DFT results

formula; symmetry; functional; remark; result
orthorhombic PdSe2; Pbca, no. 61; r2SCAN with spin–orbit coupling; The undoped crystal's own electrons and holes change the coefficient by 10 μV/K or more up to 10²⁰ per cm³ at 300 K, up to 10²⁰ at 600 K and up to 10²⁰ at 900 K, and the second set's often at heavier doping and lower temperature too. Those values, of which some even have their sign reversed, hang on the overlap, and on giving electrons and holes the same relaxation time. r2SCAN can close a real gap. HSE06 gives these bands a gap of 0.57 eV; "intrinsic S_aa(300 K) -164 uV/K; intrinsic S_aa(600 K) -146 uV/K; intrinsic S_aa(900 K) -124 uV/K; Seebeck coefficient S_b of the undoped material at room temperature -153 uV/K; Seebeck coefficient S_b of the undoped material at 600 K -154 uV/K; Seebeck coefficient S_b of the undoped material at 900 K -143 uV/K"
monoclinic VF3·2H2O; P2_1/c, no. 14; r2SCAN+U+rVV10 and HSE06; -; highest LO frequency of the IR-active modes 3494 cm-1